Computed values

crystal & symmetry & case & method & remark & result \\
\hline
Sr₆Cr₉O₂S₂₂ & R3̄, no. 148 & at a temperature of 300 K & r2SCAN & metallic, and in good metals electrons carry most of the heat; the lattice part leaves out scattering by electrons, so may be too high & lattice thermal conductivity (κ_l) along [100] 1.1 W/(m K); κ_L along b 1.1 W/(m K); κ_lat (c axis) 0.93 W/(m K) \\
spinel MnFe₂O₄ & Fd3̄m, no. 227 & O 1s XPS peak & HSE06 & - & binding energy relative to the valence band maximum 527.97 eV \\
Rb₃MnF₅ & I4/mcm, no. 140 & - & r2SCAN+U & - & electron effective mass m_n* (density of states) 0.56 mₑ; N_c at room temperature 1e+19 cm⁻³; energy separation to the next conduction band of the same spin 1.51 eV; density-of-states mass m_d* for holes 43 mₑ; valence band effective density of states N_v at room temperature 7.1e+21 cm⁻³; spacing between the uppermost valence band and the next one of like spin 0.00 eV \\
Pm-3m RbMnF3(100) on P3121 Te(10-10) & - & - & r2SCAN+rVV10 & - & ideal work of separation 0.35 J/m²; closest atomic contact across the interface 2.87 Å; interfacial dipole shift 0.15 eV \\
Ba₃Lu₂O₆ & Cmce, no. 64 & - & r2SCAN & - & crystal density 7.20 g/cm³; energy above the convex hull of competing phases 16 meV atom⁻¹; atomization energy per atom 6.16 eV per atom \\
La₂CoHfO₆ & P2₁/c, no. 14 & - & r2SCAN+U & - & second-order elastic constant C44 87.1 GPa; second-order elastic constant C55 70.7 GPa; second-order elastic constant C66 56.2 GPa; second-order elastic constant C15 0.5 GPa; second-order elastic constant C25 -1.5 GPa; second-order elastic constant C35 -3.3 GPa \\
CdCl₂/WSSe van der Waals heterostructure & - & - & HSE06 with r2SCAN's spin-orbit shift & - & calculated band gap of WSSe 1.90 eV; calculated band gap of CdCl₂ 5.39 eV \\
Ta3Cr & Pm-3n & - & r2SCAN & - & incompressibility 190 GPa \\
NbRh₄Al₅ & P4/mmm, no. 123 & - & r2SCAN & - & DOS(E_F) 0.28 per eV per atom \\
Yb₂Zr₄Nb₄C₉ & R3̄m, no. 166 & - & r2SCAN & - & crystal density 7.82 g/cm³; energy above the convex hull of competing phases 6 meV atom⁻¹; atomization energy per atom 7.11 eV per atom; D(E_F) 0.41 per eV per atom \\
Al2Mo3O12 & Pbcn & interstitial Al & r2SCAN with HSE06 band edges & further charges may be stable & spectral width of the emission at room temperature (e⁻ capture, initial q = +3) 0.74 eV \\
ordered In₀.₂₅Ga₀.₇₅TlSe₂ & P3m1, no. 156 & - & HSE06+D3 & - & calculated minimum vertical band gap 0.536 eV \\